compound  symmetry  experimental value  functional  spin-only magnetisation [T]
intermetallic Ni6Pt5Cu  Immm  -  r2SCAN + spin-orbit coupling  0.53
intermetallic Ni2MnGa  I4/mmm  Ni2MnGa (Heusler, Fm-3m): saturation magnetisation = 0.603 T (290 K)  r2SCAN + spin-orbit coupling  1.15
orthorhombic MnCoSi  -  -  r2SCAN + spin-orbit coupling  1.28
intermetallic MoNi12Ga3  P4/mmm  -  r2SCAN + spin-orbit coupling  0.08
ordered NiRh2Ga0.5Al0.5  P4/mmm  -  r2SCAN + spin-orbit coupling  0.47
Cr3Se2S2  C2/m  -  r2SCAN + spin-orbit coupling  0.90
ordered TiMnFeGe0.5Si0.5  P-4m2  -  r2SCAN + spin-orbit coupling  1.01
SrEuH2Br2  P4mm  -  r2SCAN + spin-orbit coupling  0.64
intermetallic Zr3VFe4  P4/mmm  -  r2SCAN + spin-orbit coupling  0.29
Ni6Cu5Zn  Immm  -  r2SCAN + spin-orbit coupling  0.14
intermetallic V2Ni3Ga  Cmmm  -  r2SCAN + spin-orbit coupling  0.69
intermetallic ScNbCoRu  P4mm  -  r2SCAN + spin-orbit coupling  0.22
FeNiRh4Al2  P4/mmm  -  r2SCAN + spin-orbit coupling  0.71
NiTiVS4 (nickel titanium vanadium sulfide)  Imma  -  r2SCAN + spin-orbit coupling  0.10
K2VF5·H2O  C2/c  -  r2SCAN + spin-orbit coupling  0.16
V6CoAs (vanadium cobalt arsenide)  Pm-3  -  r2SCAN + spin-orbit coupling  0.26
TiHg2Cd  P4/mmm  -  r2SCAN + spin-orbit coupling  0.23
intermetallic VFe4Ni3  Immm  -  r2SCAN + spin-orbit coupling  1.38
Zr3FeCo8  R3m  -  r2SCAN + spin-orbit coupling  0.92
BaLaMnSe3 (barium lanthanum manganese selenide)  Cmcm  -  r2SCAN + spin-orbit coupling  0.28
intermetallic BaNi3Cu2  P6/mmm  -  r2SCAN + spin-orbit coupling  0.08
intermetallic MnNi2Ir  P4/mmm  -  r2SCAN + spin-orbit coupling  1.13
intermetallic TaMnFeCo  F-43m  -  r2SCAN + spin-orbit coupling  1.14
intermetallic CrPd14Sn  P4/mmm  -  r2SCAN + spin-orbit coupling  0.15
intermetallic Ni4PdCu  C2/m  -  r2SCAN + spin-orbit coupling  0.52
intermetallic CrNi15Zn4  P4/mmm  -  r2SCAN + spin-orbit coupling  0.21
TiTa3Fe4  P4/mmm  -  r2SCAN + spin-orbit coupling  0.31
HfMn2Si2 (hafnium manganese silicide)  I4/mmm  -  r2SCAN + spin-orbit coupling  0.71
Na2CaVCl6 (sodium calcium vanadium chloride)  R3  -  r2SCAN + spin-orbit coupling  0.14
intermetallic Sc2Co3Ru  P6_3/mmc  -  r2SCAN + spin-orbit coupling  0.56
intermetallic Sc6Fe2Cu  Immm  -  r2SCAN + spin-orbit coupling  0.09
Hf4Fe2Ga5  P2/m  -  r2SCAN + spin-orbit coupling  0.10